NiGe2 (Pnnm)
functional: r2SCAN
energy above the convex hull: 109 meV per atom
E_coh: 4.20 eV atom⁻¹
Fermi-level density of states: 0.35 per eV per atom
unenhanced Sommerfeld coefficient γ: 2.43 mJ/(mol K²)
D_calc: 7.37 g/cm^3

V₅Mo₄Ni (No. 123)
functional: r2SCAN
energy above the convex hull: 47 meV per atom
E_coh: 5.16 eV atom⁻¹
Fermi-level density of states: 0.73 per eV per atom
unenhanced Sommerfeld coefficient γ: 17.3 mJ/(mol K²)
D_calc: 8.33 g/cm^3

palladium diselenide (PdSe2) (No. 58)
functional: r2SCAN
energy above the convex hull: 51 meV per atom
E_coh: 3.33 eV atom⁻¹
Fermi-level density of states: 0.58 per eV per atom
unenhanced Sommerfeld coefficient γ: 4.08 mJ/(mol K²)
D_calc: 7.03 g/cm^3
experimental value: PdSe2 (distorted pyrite-type orthorhombic, Pbca): density = 6.77 g/cm³

plutonium(III) oxysulfide (Pu2O2S) (No. 194)
functional: r2SCAN
energy above the convex hull: 24 meV per atom
E_coh: 6.12 eV atom⁻¹
Fermi-level density of states: 0.07 per eV per atom
unenhanced Sommerfeld coefficient γ: 0.85 mJ/(mol K²)
D_calc: 10.21 g/cm^3
experimental value: Pu2O2S (P-3m1): density = 9.95 g/cm³ (X-ray)

Sr₃Ag₄Ga₂ (No. 12)
functional: r2SCAN
energy above the convex hull: 63 meV per atom
E_coh: 2.83 eV atom⁻¹
Fermi-level density of states: 0.56 per eV per atom
unenhanced Sommerfeld coefficient γ: 11.79 mJ/(mol K²)
D_calc: 6.00 g/cm^3

RaInSb (No. 62)
functional: r2SCAN+rVV10
energy above the convex hull: 7 meV per atom
E_coh: 3.20 eV atom⁻¹
Fermi-level density of states: 0.06 per eV per atom
unenhanced Sommerfeld coefficient γ: 0.39 mJ/(mol K²)
D_calc: 6.66 g/cm^3
DFT+SOC formation energy: -0.832 eV atom⁻¹

ScCo₆As₄ (No. 187)
functional: r2SCAN
energy above the convex hull: 58 meV per atom
E_coh: 4.33 eV atom⁻¹
Fermi-level density of states: 0.40 per eV per atom
unenhanced Sommerfeld coefficient γ: 10.3 mJ/(mol K²)
D_calc: 8.17 g/cm^3

HoPtGa (No. 62)
functional: r2SCAN
remark: 4f levels left out
energy above the convex hull: 0.0 meV per atom
Fermi-level density of states: 0.48 per eV per atom
unenhanced Sommerfeld coefficient γ: 3.36 mJ/(mol K²)
D_calc: 12.46 g/cm^3
DFT+SOC formation energy: -1.215 eV atom⁻¹

CaAgAl₂ (No. 166)
functional: r2SCAN
energy above the convex hull: 1 meV per atom
E_coh: 3.37 eV atom⁻¹
Fermi-level density of states: 0.36 per eV per atom
unenhanced Sommerfeld coefficient γ: 3.44 mJ/(mol K²)
D_calc: 4.16 g/cm^3

TmCoSi (No. 62)
functional: r2SCAN
energy above the convex hull: 9 meV per atom
Fermi-level density of states: 0.63 per eV per atom
unenhanced Sommerfeld coefficient γ: 4.47 mJ/(mol K²)
D_calc: 8.85 g/cm^3
net magnetic moment excluding 4f moments: 0.00 μB per formula unit

Mg₄RhGa (No. 15)
functional: r2SCAN
energy above the convex hull: 138 meV per atom
E_coh: 2.74 eV atom⁻¹
Fermi-level density of states: 0.39 per eV per atom
unenhanced Sommerfeld coefficient γ: 5.46 mJ/(mol K²)
D_calc: 3.72 g/cm^3

FeZnAl2 (P4/mmm)
functional: r2SCAN
energy above the convex hull: 72 meV per atom
E_coh: 3.45 eV atom⁻¹
Fermi-level density of states: 0.26 per eV per atom
unenhanced Sommerfeld coefficient γ: 2.44 mJ/(mol K²)
D_calc: 5.51 g/cm^3

KAm2Cl8 (P-1)
functional: r2SCAN+rVV10
energy above the convex hull: 51 meV per atom
E_coh: 3.67 eV atom⁻¹
Fermi-level density of states: 0.21 per eV per atom
unenhanced Sommerfeld coefficient γ: 5.5 mJ/(mol K²)
D_calc: 4.16 g/cm^3
DFT+SOC formation energy: -2.196 eV atom⁻¹

SrZnSn (No. 194)
functional: r2SCAN
energy above the convex hull: 19 meV per atom
E_coh: 2.78 eV atom⁻¹
Fermi-level density of states: 0.24 per eV per atom
unenhanced Sommerfeld coefficient γ: 1.71 mJ/(mol K²)
D_calc: 5.29 g/cm^3
DFT+SOC formation energy: -0.601 eV atom⁻¹

Y₃As₂Se (No. 164)
functional: r2SCAN
energy above the convex hull: 8 meV per atom
E_coh: 5.38 eV atom⁻¹
Fermi-level density of states: 0.24 per eV per atom
unenhanced Sommerfeld coefficient γ: 3.36 mJ/(mol K²)
D_calc: 5.60 g/cm^3

La₂Rh₄AlSi₃ (No. 115)
functional: r2SCAN
energy above the convex hull: 45 meV per atom
E_coh: 5.79 eV atom⁻¹
Fermi-level density of states: 0.70 per eV per atom
unenhanced Sommerfeld coefficient γ: 16.6 mJ/(mol K²)
D_calc: 7.49 g/cm^3

Hf₄Pd₂In₅ (No. 10)
functional: r2SCAN
energy above the convex hull: 38 meV per atom
E_coh: 4.56 eV atom⁻¹
Fermi-level density of states: 0.50 per eV per atom
unenhanced Sommerfeld coefficient γ: 12.9 mJ/(mol K²)
D_calc: 10.86 g/cm^3
DFT+SOC formation energy: -0.415 eV atom⁻¹

Ag3Sc3AlSe8 (R-3m)
functional: r2SCAN
energy above the convex hull: 86 meV per atom
E_coh: 4.09 eV atom⁻¹
Fermi-level density of states: 0.28 per eV per atom
unenhanced Sommerfeld coefficient γ: 10.1 mJ/(mol K²)
D_calc: 5.46 g/cm^3

Zr2Pd3Zn (P4mm)
functional: r2SCAN
energy above the convex hull: 0.0 meV per atom
E_coh: 4.90 eV atom⁻¹
Fermi-level density of states: 0.49 per eV per atom
unenhanced Sommerfeld coefficient γ: 6.90 mJ/(mol K²)
D_calc: 9.16 g/cm^3

WMo₂ (No. 69)
functional: r2SCAN
energy above the convex hull: 6 meV per atom
E_coh: 6.41 eV atom⁻¹
Fermi-level density of states: 0.48 per eV per atom
unenhanced Sommerfeld coefficient γ: 3.39 mJ/(mol K²)
D_calc: 13.21 g/cm^3
DFT+SOC formation energy: 0.006 eV atom⁻¹

BaPt₄Sn₄ (No. 86)
functional: r2SCAN
energy above the convex hull: 69 meV per atom
E_coh: 4.88 eV atom⁻¹
Fermi-level density of states: 0.32 per eV per atom
unenhanced Sommerfeld coefficient γ: 6.84 mJ/(mol K²)
D_calc: 10.55 g/cm^3
DFT+SOC formation energy: -0.647 eV atom⁻¹

Fe₂Pt₃ (No. 43)
functional: r2SCAN
energy above the convex hull: 86 meV per atom
E_coh: 5.51 eV atom⁻¹
Fermi-level density of states: 0.65 per eV per atom
unenhanced Sommerfeld coefficient γ: 7.65 mJ/(mol K²)
D_calc: 16 g/cm^3
DFT+SOC formation energy: -0.220 eV atom⁻¹

V₂Rh₂Pd (No. 127)
functional: r2SCAN
energy above the convex hull: 104 meV per atom
E_coh: 5.16 eV atom⁻¹
Fermi-level density of states: 0.71 per eV per atom
unenhanced Sommerfeld coefficient γ: 8.35 mJ/(mol K²)
D_calc: 9.69 g/cm^3

MgHfPdIn (No. 216)
functional: r2SCAN
energy above the convex hull: 102 meV per atom
E_coh: 4.04 eV atom⁻¹
Fermi-level density of states: 0.38 per eV per atom
unenhanced Sommerfeld coefficient γ: 3.56 mJ/(mol K²)
D_calc: 9.26 g/cm^3
DFT+SOC formation energy: -0.395 eV atom⁻¹